{"formula": "CuO4Zn3", "sg": "Pm-3m", "xc": "r²SCAN+D3(BJ)", "remark": "doubtful: the cell and its end members may not have kept one structure", "formation energy referenced to the Fm-3m phases of ZnO and CuO [meV/atom]": 0.401}